Computed values

Formula & Symmetry & Method & Remark & Result \\
\hline
Au$_{7}$Pb & Fm$\bar{3}$m & HSE06 & - & cell volume 600.1 Å³; number of formula units Z 4 \\
Si2P4O3F2 & P21 & r2SCAN+rVV10 & - & cell volume (22 atoms) 392.7 Å³ \\
As$_{2}$SeTeTi$_{2}$ & Imm2 & GGA-PBEsol & doubtful: it relaxed to a cell whose proportions differ from the given one's by over 8% & cell volume 222.0 Å³; number of atoms in the cell 12 \\
MgGa2HfO6 & R3 & WC & - & cell volume (hexagonal axes) 319.6 Å³; number of atoms in the cell 30 \\
BaAg2HfSe2S2 & C2 & AM05 & - & cell volume 416.4 Å³; number of formula units Z 2 \\
AsNbRu & F$\bar{4}$3m & HSE06 & - & cell volume 205.1 Å³; number of atoms in the cell 12 \\
O$_{6}$Sr$_{2}$TiZr & P4/mmm & RPBE & - & cell volume (10 atoms) 137.0 Å³ \\
GaW4S8 & F-43m & r²SCAN & - & cell volume 930.3 Å³; number of formula units Z 4; volume per atom 17.89 Å³ \\
Hf2TiCo2Pd2As4 & Pm & r²SCAN & - & cell volume 179.2 Å³; number of atoms in the cell 11 \\
Cl$_{2}$InTl & Amm2 & r2SCAN+rVV10 & - & cell volume 230.9 Å³; number of formula units Z 2 \\
PtCoAl4 & I422 & GGA-PBE & - & cell volume (Z = 2) 183.6 Å³ \\
ScHf4Al & C2/m & r²SCAN & - & cell volume 254.9 Å³; number of formula units Z 2 \\
Bi$_{2}$Ni$_{3}$S$_{2}$ & I2$_{1}$3 & r2SCAN+rVV10 & - & cell volume (28 atoms) 501.5 Å³ \\
As$_{8}$GaSb$_{7}$ & Pm & PBE+D4 & - & cell volume (Z = 1) 393.5 Å³ \\
P$_{2}$Si$_{2}$Ti$_{5}$ & Cmce & GGA-PBEsol & - & cell volume 525.2 Å³; number of atoms in the cell 36 \\
YNiPb & P63/mmc & SevenNet-0 (machine-learned potential) & - & cell volume 133.0 Å³; number of formula units Z 2 \\
AgInPdPt & Pmmm & vdW-DF2 & - & cell volume 76.24 Å³; number of atoms in the cell 4; volume per atom 19.06 Å³ \\
Br$_{6}$KLaLi$_{2}$ & R3 & MACE-MPA-0 (machine-learned potential) & - & cell volume (hexagonal axes, 30 atoms) 944.6 Å³ \\
GeTiY & I4/mmm & r²SCAN & - & cell volume (12 atoms) 254.0 Å³; volume per atom 21.17 Å³ \\
CuSbSe & Pnma & r2SCAN+rVV10 & - & cell volume (12 atoms) 292.7 Å³ \\
AuAlTi2O6 & Pmm2 & GGA-PBEsol & - & cell volume 135.6 Å³; number of formula units Z 1 \\
AlRuTaTi & P4mm & GGA-PBEsol & - & cell volume (Z = 1) 62.52 Å³; volume per atom 15.63 Å³ \\
WC-type NbN & P-6m2 & AM05 & - & cell volume (Z = 1) 21.58 Å³ \\
Mg4Al & Immm & LDA & - & cell volume 205.3 Å³; number of atoms in the cell 10 \\
GeLaNbSe$_{5}$ & P4/nmm & r2SCAN+rVV10 & - & cell volume (16 atoms) 414.7 Å³ \\
Hf2TaVCr8 & P-4m2 & MACE-MPA-0 (machine-learned potential) & - & cell volume 170.6 Å³; number of formula units Z 1 \\
C$_{4}$MgN$_{4}$S$_{4}$Zn & I$\bar{4}$ & TM & doubtful: it relaxed to a cell whose proportions differ from the given one's by over 8% & cell volume 491.4 Å³; number of formula units Z 2 \\
TaSbS5 & I4mm & PET-OMat-S (machine-learned potential) & doubtful: it relaxed to a cell whose proportions differ from the given one's by over 8% & cell volume (Z = 2) 573.1 Å³ \\
SiH3Br & Cmc21 & PBEsol+D3(BJ) & - & cell volume 296.3 Å³; number of formula units Z 4; volume per atom 14.81 Å³ \\
TaCo3 & P63/mmc & EAM (force field) & - & cell volume (8 atoms) 97.82 Å³ \\
O$_{5}$SV & Pnma & SevenNet-l3i5 (machine-learned potential) & - & cell volume (Z = 4) 379.9 Å³ \\
Fe3O4 & Fd-3m & GGA-PBEsol & - & cell volume 520.9 Å³; number of atoms in the cell 56 \\